Compound & Symmetry & Case & expt. & Functional & Remark & Result \\
\hline
Ba₂Ag₂Al & C2/c & - & - & DFT-r2SCAN & - & average volume per atom 30.4 Å³ per atom \\
La₂Ce₂Au₃Ga & Pmm2 & superlattice with 1/1 periodicity & - & DFT-PBEsol & doubtful & net magnetization 0.26 μB/atom \\
N & Immm & - & N2 (solid): refractive index = 1.22 (at 488 nm, 60 K) & HSE06+BSE & - & E_b (lowest direct exciton) 6.398 eV; E_opt (first bright exciton) 7.638 eV; refractive index at λ = 589 nm from the Bethe–Salpeter equation 1.397 \\
double perovskite Sr₂ErNbO₆ & - & - & - & r²SCAN+rVV10 & - & E_f -3.48 eV atom⁻¹ \\
Hf₃PdZn₂ & P4mm & - & - & DFT-r2SCAN & - & E_f -0.38 eV atom⁻¹ \\
Nb₃B₄ & Immm & (110) facet & - & DFT-r2SCAN & - & surface energy 2.92 J m⁻² \\
Cd₂ZnBeTe₄ & Pc & - & - & DFT-PBEsol & - & rigidity modulus 21 GPa; modulus of elasticity in tension 54 GPa \\
La₃Bi₇ & Cmmm & - & - & r²SCAN+rVV10 & - & ħω_p (intraband, unscreened) 4.46 eV; smallest principal Drude plasma energy ħω_p 3.57 eV; lowest plasmon energy 13.54 eV; −ε′/ε″ (633 nm) 0.22; solar absorptance at zero transmittance 34 %; light transmittance τ_v of a 10 nm layer 19 % \\